CoPt₃Ge₄ in Pm, no. 6 was studied in DFT-r2SCAN (remark: metallic, and in good metals electrons carry most of the heat), where its bulk over shear modulus equals 2.12, its longitudinal sound speed equals 4.47 km/s, its transverse sound speed equals 2.40 km/s, its mean sound speed equals 2.68 km/s, its Debye temperature equals 320 K and its minimum lattice thermal conductivity equals 0.83 W/(m K).
Sc₈As₃Se₄ in C2/m, no. 12 was studied in DFT-r2SCAN (remark: metallic, and in good metals electrons carry most of the heat), where its bulk over shear modulus equals 1.56, its longitudinal sound speed equals 5.74 km/s, its transverse sound speed equals 3.38 km/s, its mean sound speed equals 3.74 km/s, its Debye temperature equals 403 K and its minimum lattice thermal conductivity equals 0.91 W/(m K).
Within r2SCAN+rVV10, K₂TiP₂ in Ibam, no. 72 is found to have a bulk over shear modulus of 2.67, a longitudinal sound speed of 4.47 km/s, a transverse sound speed of 2.23 km/s, a mean sound speed of 2.50 km/s, a Debye temperature of 243 K and a minimum lattice thermal conductivity of 0.53 W/(m K).
Within r2SCAN+rVV10, BaCaAuBi in F4̄3m, no. 216 is found to have a bulk over shear modulus of 3.62, a longitudinal sound speed of 2.66 km/s, a transverse sound speed of 1.20 km/s, a mean sound speed of 1.35 km/s, a Debye temperature of 127 K and a minimum lattice thermal conductivity of 0.28 W/(m K).
La₃PdCu₃ in Imm2, no. 44 was studied in DFT-r2SCAN (remark: metallic, and in good metals electrons carry most of the heat), where its bulk over shear modulus equals 4.03, its longitudinal sound speed equals 3.16 km/s, its transverse sound speed equals 1.36 km/s, its mean sound speed equals 1.54 km/s, its Debye temperature equals 159 K and its minimum lattice thermal conductivity equals 0.39 W/(m K).
Sc₂AuSi₃ in Fmmm, no. 69 was studied in DFT-r2SCAN (remark: metallic, and in good metals electrons carry most of the heat), where its bulk over shear modulus equals 2.04, its longitudinal sound speed equals 5.69 km/s, its transverse sound speed equals 3.10 km/s, its mean sound speed equals 3.46 km/s, its Debye temperature equals 395 K and its minimum lattice thermal conductivity equals 0.97 W/(m K).
Within DFT-r2SCAN, CoRhAs in P4/nmm, no. 129 (remark: metallic, and in good metals electrons carry most of the heat) is found to have a bulk over shear modulus of 2.76, a longitudinal sound speed of 5.45 km/s, a transverse sound speed of 2.69 km/s, a mean sound speed of 3.02 km/s, a Debye temperature of 382 K and a minimum lattice thermal conductivity of 1.1 W/(m K).
CaZn₂As₂ in P3̄m1, no. 164 was studied in DFT-r2SCAN, where its bulk over shear modulus equals 1.59, its longitudinal sound speed equals 4.84 km/s, its transverse sound speed equals 2.83 km/s, its mean sound speed equals 3.14 km/s, its Debye temperature equals 340 K and its minimum lattice thermal conductivity equals 0.77 W/(m K).
BaNi₂Bi₂ in C2/m, no. 12 was studied in DFT-r2SCAN (remark: metallic, and in good metals electrons carry most of the heat), where its bulk over shear modulus equals 2.31, its longitudinal sound speed equals 3.11 km/s, its transverse sound speed equals 1.63 km/s, its mean sound speed equals 1.82 km/s, its Debye temperature equals 186 K and its minimum lattice thermal conductivity equals 0.42 W/(m K).
Within DFT-r2SCAN, LaRu₂Zn₂C in P4/mmm, no. 123 (remark: metallic, and in good metals electrons carry most of the heat) is found to have a bulk over shear modulus of 1.73, a longitudinal sound speed of 5.73 km/s, a transverse sound speed of 3.27 km/s, a mean sound speed of 3.64 km/s, a Debye temperature of 432 K and a minimum lattice thermal conductivity of 1.1 W/(m K).
ScGeTe3 in P21/m was studied in r2SCAN+rVV10 (remark: metallic, and in good metals electrons carry most of the heat), where its bulk over shear modulus equals 4.75, its longitudinal sound speed equals 2.95 km/s, its transverse sound speed equals 1.20 km/s, its mean sound speed equals 1.36 km/s, its Debye temperature equals 131 K and its minimum lattice thermal conductivity equals 0.31 W/(m K).
Within DFT-r2SCAN, AuTaS₂ in P6̄m2, no. 187 (remark: metallic, and in good metals electrons carry most of the heat) is found to have a bulk over shear modulus of 2.37, a longitudinal sound speed of 4.39 km/s, a transverse sound speed of 2.28 km/s, a mean sound speed of 2.55 km/s, a Debye temperature of 287 K and a minimum lattice thermal conductivity of 0.71 W/(m K).
Within DFT-r2SCAN, La2Ga7Al in P-4m2 (remark: metallic, and in good metals electrons carry most of the heat) is found to have a bulk over shear modulus of 2.82, a longitudinal sound speed of 4.09 km/s, a transverse sound speed of 2.00 km/s, a mean sound speed of 2.25 km/s, a Debye temperature of 245 K and a minimum lattice thermal conductivity of 0.60 W/(m K).
Within r2SCAN+U, Sr₄MnRuO₈ in Cmmm, no. 65 is found to have a bulk over shear modulus of 2.43, a longitudinal sound speed of 5.99 km/s, a transverse sound speed of 3.09 km/s, a mean sound speed of 3.46 km/s, a Debye temperature of 430 K and a minimum lattice thermal conductivity of 1.2 W/(m K).
Within r2SCAN+U, Mn₂FeTaO₆ in R3, no. 146 is found to have a bulk over shear modulus of 2.41, a longitudinal sound speed of 6.56 km/s, a transverse sound speed of 3.39 km/s, a mean sound speed of 3.80 km/s, a Debye temperature of 506 K and a minimum lattice thermal conductivity of 1.5 W/(m K).
Within DFT-r2SCAN, Ba₃CuRu₂O₉ in C2/m, no. 12 is found to have a bulk over shear modulus of 1.97, a longitudinal sound speed of 5.85 km/s, a transverse sound speed of 3.22 km/s, a mean sound speed of 3.58 km/s, a Debye temperature of 453 K and a minimum lattice thermal conductivity of 1.2 W/(m K).
Within r2SCAN+rVV10, Mg(BF₄)₃ in P6₃/m, no. 176 (remark: metallic, and in good metals electrons carry most of the heat) is found to have a bulk over shear modulus of 2.08, a longitudinal sound speed of 3.99 km/s, a transverse sound speed of 2.16 km/s, a mean sound speed of 2.41 km/s, a Debye temperature of 320 K and a minimum lattice thermal conductivity of 0.92 W/(m K).
Mg₂Ta₂FeCoIr₂ in P4̄m2, no. 115 was studied in DFT-r2SCAN (remark: metallic, and in good metals electrons carry most of the heat), where its bulk over shear modulus equals 1.93, its longitudinal sound speed equals 4.75 km/s, its transverse sound speed equals 2.63 km/s, its mean sound speed equals 2.93 km/s, its Debye temperature equals 356 K and its minimum lattice thermal conductivity equals 0.93 W/(m K).
SrNb5Se8 in C2/m was studied in DFT-r2SCAN (remark: metallic, and in good metals electrons carry most of the heat), where its bulk over shear modulus equals 1.86, its longitudinal sound speed equals 4.67 km/s, its transverse sound speed equals 2.61 km/s, its mean sound speed equals 2.91 km/s, its Debye temperature equals 314 K and its minimum lattice thermal conductivity equals 0.72 W/(m K).
Within DFT-r2SCAN, zircon-type ytterbium orthovanadate is found to have a bulk over shear modulus of 2.70, a longitudinal sound speed of 5.92 km/s, a transverse sound speed of 2.95 km/s, a mean sound speed of 3.31 km/s, a Debye temperature of 420 K and a minimum lattice thermal conductivity of 1.2 W/(m K).
Nb5Ga2Sb in I4/mcm was studied in DFT-r2SCAN (remark: metallic, and in good metals electrons carry most of the heat), where its bulk over shear modulus equals 1.72, its longitudinal sound speed equals 6.09 km/s, its transverse sound speed equals 3.48 km/s, its mean sound speed equals 3.87 km/s, its Debye temperature equals 443 K and its minimum lattice thermal conductivity equals 1.1 W/(m K).
Within DFT-r2SCAN, La₅Pt₂In in I4/mcm, no. 140 (remark: metallic, and in good metals electrons carry most of the heat) is found to have a bulk over shear modulus of 3.85, a longitudinal sound speed of 2.81 km/s, a transverse sound speed of 1.24 km/s, a mean sound speed of 1.40 km/s, a Debye temperature of 134 K and a minimum lattice thermal conductivity of 0.30 W/(m K).
Y₄Ni₃Pt in Pm, no. 6 was studied in DFT-r2SCAN (remark: metallic, and in good metals electrons carry most of the heat), where its bulk over shear modulus equals 3.81, its longitudinal sound speed equals 4.01 km/s, its transverse sound speed equals 1.77 km/s, its mean sound speed equals 1.99 km/s, its Debye temperature equals 216 K and its minimum lattice thermal conductivity equals 0.56 W/(m K).
Within DFT-r2SCAN, SrLaRh₅As₂ in P4/mmm, no. 123 (remark: metallic, and in good metals electrons carry most of the heat) is found to have a bulk over shear modulus of 1.79, a longitudinal sound speed of 4.34 km/s, a transverse sound speed of 2.45 km/s, a mean sound speed of 2.73 km/s, a Debye temperature of 307 K and a minimum lattice thermal conductivity of 0.74 W/(m K).